Calculated properties

hexagonal VB2(10-11) on a cubic ZnS(110) substrate / r2SCAN+rVV10 with HSE06 band edges (remark: this method failed a lab check: a barrier's change between two metals on one substrate) / n-type Schottky barrier: 0.933 eV / p-type Schottky barrier: 2.47 eV
MgInSn3 (Ama2) / r²SCAN / interband part of Im ε(ω) at a photon energy of 3 eV: 16 / interband part of Im ε(ω) at a photon energy of 5 eV: 4.1
quartz (silica) (P3_221), F-Zr pair (F_i–Zr_Si) / HSE (remark: Zr_Si–F_i(+1) can rearrange into a lower defect; Zr_Si–F_i can rearrange into a lower defect; the host may rearrange around Zr_Si–F_i(+1); shallow levels aren't counted) / q_max (most positive stable charge): 1 e
ZrTi3B8 (P6/mmm) / r²SCAN / shear modulus: 259 GPa / elastic modulus (E): 580 GPa